Computed values

Calculations on PdAg2Br6 (C2) with r²SCAN yield a density of 5.28 g/cm³ and a cohesive energy of 2.36 eV/atom.